First-principles data

Ba2SrO3 (P-3m1) was studied in r2SCAN, where its DOS effective mass md* of the conduction band equals 1.2 m₀, its electron effective density of states (Nc) at 300 K equals 3.4e+19 per cm³, its energy of the next conduction band above the lowest one equals 1.76 eV, its hole effective mass mp* equals 2.2 m₀, its density-of-states mass md* for holes equals 7.3 m₀ and its valence band effective density of states Nv at 300 K equals 4.9e+20 per cm³.
Within r2SCAN, AuGeAs (C2) is found to have an electron-phonon contribution to the band gap temperature coefficient at 300 K (fixed lattice) of -0.28 meV/K, an explicit (electron-phonon) part of the zero-point shift of Eg of -28 meV and an electron-phonon renormalization of the band gap at 300 K (fixed lattice) of -93 meV.
Within HSE06, SrFe3O(PO4)3 (P2_1/m) is found to have a theoretical Eg^dir of 3.43 eV.
Ni2AlSi (P4/mmm) was studied in r2SCAN, where its ε2 at 0.5 eV excluding the intraband (Drude) term equals 13, its ε2 at 0.75 eV excluding the intraband (Drude) term equals 17, its ε2 at 1 eV excluding the intraband (Drude) term equals 16, its ε2 at 1.25 eV excluding the intraband (Drude) term equals 12, its ε2 at 1.5 eV excluding the intraband (Drude) term equals 12 and its ε2 at 2 eV excluding the intraband (Drude) term equals 19.